DFT-r2SCAN predicts that SrLaAgTe3 (space group Pnma) has a unit cell volume (24 atoms) of 804.7 Å³.
PBE+U predicts that LiFeGaF6 (space group P321) has a unit cell volume (27 atoms) of 312.1 Å³.
r2SCAN+D3(BJ) predicts that hafnium(III) chloride (space group P63/mcm) has a unit cell volume (8 atoms) of 204.4 Å³.
DFT-r2SCAN predicts that ReAlSi (space group P4/nmm) has a unit cell volume (6 atoms) of 81.00 Å³.
MACE-MPA-0 (machine-learned potential) predicts that TiNbO4 (space group R-3m) has a unit cell volume (hexagonal axes, 18 atoms) of 183.4 Å³ and a volume per atom of 10.19 Å³.
DFT-PBEsol gives V4WRu (space group P4/mmm) a unit cell volume of 80.21 Å³ and a number of formula units Z of 1.
DFT-r2SCAN predicts that BaYAg4 (space group F-43m) has a unit cell volume (24 atoms) of 567.0 Å³.
r2SCAN+rVV10 gives CaPtMoO6 (space group P312) a unit cell volume (9 atoms) of 114.8 Å³ and a volume per atom of 12.75 Å³.